First-principles data

Calculations on O₄SnTi (I-4m2) with r2SCAN+D3(BJ)-ATM yield a formation energy referenced to the I41/amd phases of TiO₂ and SnO₂ of 40.20 meV/atom.